Formula, Space group, Method, Result
Pd3AuBi2Sb6, "R-3, no. 148", r2SCAN meta-GGA, density of states at the Fermi level with spin-orbit coupling 0.36 per eV per atom
BaSrYNbO6, P222, r2SCAN meta-GGA, electron DOS effective mass 2.3 m0; effective DOS Nc (T = 300 K) 8.7e+19 cm⁻³; energy separation to the next conduction band 0.00 eV; mh* 2.9 m0; valence band DOS mass 3.8 m0; valence-band effective DOS at 300 K 1.8e+20 cm⁻³
MnFe2InC, C2/m, r2SCAN meta-GGA, (ρλ)_max (worst transport axis) 24.3 ×10⁻¹⁶ Ω m²
Nd4Os6O19, "I23, no. 197", r2SCAN meta-GGA, rigidity modulus 60.7 GPa; Young's modulus 156 GPa; Poisson ratio 0.28; crystallographic density Dx 9.33 g/cm³; K 120 GPa; universal anisotropy index A^U 2.0
CrNb2O6, "P42/mnm, no. 136", r2SCAN+U, average on-site IFC (Cr) 337 N/m; average on-site IFC (Nb) 340 N/m; average on-site IFC (O) 199 N/m
Sn2(SO4)F2·H2O, "P21/c, no. 14", r2SCAN+rVV10, compression modulus 26 GPa
Ac2SeH4, R-3m, HSE06 hybrid DFT, theoretical band gap 3.6 eV
NaYB12, "Fm-3m, no. 225", r2SCAN meta-GGA, D(EF) 0.042 per eV per atom